DFT results

With r2SCAN, we obtain for Ti2Cr4Si5 (Ibam) a largest on-site spin moment (sphere-integrated) of 1.24 Bohr magnetons and an energy change from the most favourable altermagnetic order to the most favourable competing order of -35 meV per magnetic atom.